| formula | symmetry | method | bulk modulus [GPa] |
|---|---|---|---|
| Ba2BiCu3O6 | P4/mmm | DFT (r2SCAN) | 100 |
| C3Ta2Zr | P-3m1 | DFT (r2SCAN) | 302 |